Calculated properties

r²SCAN+rVV10 predicts that C4H9O3ReS (P2_12_12_1) has an electron DOS mass mde of 12 m0, a conduction band effective density of states Nc at 300 K of 1.1e+21 cm⁻³, a CB1–CB2 separation of 0.00 eV, a hole eff. mass of 5.8 m0, a hole density-of-states effective mass of 8.5 m0 and an effective density of states for holes at T = 300 K of 6.2e+20 cm⁻³.

r²SCAN+rVV10 predicts that C30H28S2 (P-1) has an electron DOS mass mde of 6.7 m0, a conduction band effective density of states Nc at 300 K of 4.4e+20 cm⁻³, a CB1–CB2 separation of 0.02 eV, a hole eff. mass of 3.2 m0, a hole density-of-states effective mass of 5.1 m0 and an effective density of states for holes at T = 300 K of 2.9e+20 cm⁻³.

r2SCAN meta-GGA gives RhNb3(PO4)6 (R3) an electron DOS mass mde of 8.4 m0, a conduction band effective density of states Nc at 300 K of 6.1e+20 cm⁻³, a CB1–CB2 separation of 0.00 eV, a hole density-of-states effective mass of 33 m0, an effective density of states for holes at T = 300 K of 4.8e+21 cm⁻³ and a splitting of the top two valence bands of 0.00 eV.

r²SCAN+rVV10 gives K2AgYCl6 (P21/c) an electron DOS mass mde of 1.7 m0, a conduction band effective density of states Nc at 300 K of 5.5e+19 cm⁻³, a CB1–CB2 separation of 0.00 eV, a hole eff. mass of 2.7 m0, a hole density-of-states effective mass of 7.3 m0 and an effective density of states for holes at T = 300 K of 5e+20 cm⁻³.